First-principles data

crystal & space group & theory & result \\
\hline
orthorhombic NiSnTe & Pca2_1, #29 & r2SCAN meta-GGA & energy above the convex hull 48 meV/atom; E_coh 3.60 eV atom⁻¹; D(EF) 0.21 per eV per atom; bare Sommerfeld coefficient 1.47 mJ/(mol K²); mass density 8.04 g/cm³; formation energy with SOC -0.201 eV atom⁻¹ \\
orthorhombic LaYIn4 & Imm2, #44 & r2SCAN meta-GGA & energy above the convex hull 28 meV/atom; E_coh 3.55 eV atom⁻¹; D(EF) 0.55 per eV per atom; bare Sommerfeld coefficient 7.74 mJ/(mol K²); mass density 7.01 g/cm³ \\
CaAu2 & Imma & r2SCAN meta-GGA & energy above the convex hull 0.0 meV/atom; E_coh 3.74 eV atom⁻¹; D(EF) 0.30 per eV per atom; bare Sommerfeld coefficient 2.13 mJ/(mol K²); mass density 10.73 g/cm³; formation energy with SOC -0.762 eV atom⁻¹ \\
CeBeGeH & P4/nmm & r2SCAN meta-GGA & energy above the convex hull 104 meV/atom; E_coh 4.11 eV atom⁻¹; D(EF) 0.26 per eV per atom; bare Sommerfeld coefficient 2.44 mJ/(mol K²); mass density 6.07 g/cm³ \\